Computed values

ScUO4 (P2/c) by r2SCAN → total magnetic moment 0.00 μB/formula unit
CaCu5-type Co5La by PBEsol → total spin moment 6.90 μB per formula unit
alpha-MnSO4 by HSE06 (remark: other calculations of this phase find no net moment) → total magnetic moment per formula unit 5.00 μB
CoFe intermetallic (P-6m2) by RPBE (remark: doubtful; another spin order may be lower) → total magnetic moment 2.50 μB/formula unit
SrMgVP2O8 (P-1) by r²SCAN+U → net magnetic moment 0.00 μB/formula unit
N3H12KSn4F12 (R3) by r2SCAN → net magnetic moment 0.00 μB per formula unit
BaTa6O16 (barium tantalum oxide) (Amm2) by r2SCAN → magnetic moment 0.00 μB per formula unit
Sn4P3 (R-3m) by r²SCAN+rVV10 → total magnetic moment 0.00 μB per formula unit